First-principles data

We ran r2SCAN on KNaNdTaO5 (P4/nmm) and found that its m$_e$* (∥ ab) is 0.76 m0 and its effective electron mass in the c direction is 1.5 m0.
When CaAlCmO4 (I4mm) is calculated with r2SCAN, the m$_e$* (∥ ab) is 0.80 m0 and the effective electron mass in the c direction is 1.1 m0.
We ran r2SCAN+rVV10 on HgTcO$_4$Cl (C2/m, monoclinic) and found that its effective electron mass at 7° to the a direction is 2.0 m0, its electron effective mass at 7° from c* is 4.8 m0 and its effective electron mass in the b direction is 6.9 m0.
We ran r2SCAN on Ba$_3$PbZr$_2$O$_9$ (P-3m1, trigonal) and found that its m$_e$* (∥ ab) is 0.74 m0 and its effective electron mass in the c direction is 0.77 m0.